Simulation summary

## stannite Cu2HgGeS4 (space group I-42m), Pd substituting for Hg, 1 in 4
BEEF-vdW results
calculated HOMO-LUMO energy gap ΔE_HL: 0.000 eV

## In₃AlAs₂Sb₂ (space group P3m1), Sb-site Se (SeSb) (site 2 of 2), site fraction 1/8
SOGGA results
calculated HOMO-LUMO energy gap ΔE_HL: 0.000 eV

## Hf₂TiInN (space group P4/mmm), neutral Hf-on-Ti antisite (HfTi), 30-atom simulation cell
HSE06 results
calculated HOMO-LUMO energy gap ΔE_HL: 0.000 eV

## In₃GaTe₃S (space group Cm), neutral Ga-on-S antisite (GaS), 32-atom simulation cell
r²SCAN+rVV10 results
calculated HOMO-LUMO energy gap ΔE_HL: 0.000 eV

## ordered Ga₀.₈₇₅Al₀.₁₂₅N (space group P3m1), N-site C (CN) (site 6 of 8), C doping level: 4.17%
PBEsol results
calculated HOMO-LUMO energy gap ΔE_HL: 0.000 eV

## InGaAlSb₃ (space group P3m1), In-site Pb (PbIn) (site 1 of 2), site fraction 1/6
PBEsol results
calculated HOMO-LUMO energy gap ΔE_HL: 0.000 eV

## wolframite-type MgMoO4 (space group P2/c), Ir substituting for Mg, 1 in 4
DSH results
calculated HOMO-LUMO energy gap ΔE_HL: 1.237 eV
net spin magnetization integrated over the cell: 1 μ_B
maximum local spin moment: 0.497 μ_B

## CoB₂SnO₆ (space group R3̄), O-site N (NO), site fraction 1/18
GW (G₀W₀@r²SCAN) results
calculated HOMO-LUMO energy gap ΔE_HL: 2.422 eV

## Ti₄InN₃ (space group P6₃/mmc), N-site O (ON) (site 1 of 2), O doping level: 4.17%
HSE06 results
calculated HOMO-LUMO energy gap ΔE_HL: 0.000 eV

## In₃Ga₂As₂Sb₃ (space group R3m), As-site N (NAs) (next to 4 In), site fraction 1/8
HSE06 results
calculated HOMO-LUMO energy gap ΔE_HL: 0.000 eV

## gallium sesquisulfide (Ga₂S₃) (space group Cm), Ga-site Ge (GeGa) (site 4 of 4), site fraction 1/12
HSE06 results
calculated HOMO-LUMO energy gap ΔE_HL: 0.736 eV
net spin magnetization integrated over the cell: 1 μ_B
maximum local spin moment: 0.191 μ_B

## In₅Al₂Sb₇ (space group P1), neutral Sb-on-In antisite (SbIn) (site 2 of 3), 42-atom simulation cell
HSE06 results
calculated HOMO-LUMO energy gap ΔE_HL: 0.418 eV

## magnesium heptaboride (MgB₇) (space group C2/m), B-site O (OB) (site 1 of 5), site fraction 1/56
HSE06 results
calculated HOMO-LUMO energy gap ΔE_HL: 0.453 eV
net spin magnetization integrated over the cell: 1 μ_B
maximum local spin moment: 0.125 μ_B

## Nb3Al2C (space group P4132), Ni substituting for Al, 1 in 8
SCAN results
calculated HOMO-LUMO energy gap ΔE_HL: 0.000 eV

## juangodoyite Na2CuC2O6 (space group P21/c), Li substituting for Na, 1 in 8
HSE06 results
calculated HOMO-LUMO energy gap ΔE_HL: 3.727 eV
net spin magnetization integrated over the cell: 4 μ_B
maximum local spin moment: 0.747 μ_B

## Mg₂MnGaN₄ (space group Pmn2₁), neutral Ga-on-Mn antisite (GaMn), 32-atom simulation cell
B3LYP results
calculated HOMO-LUMO energy gap ΔE_HL: 1.210 eV
net spin magnetization integrated over the cell: 4 μ_B
maximum local spin moment: 1.753 μ_B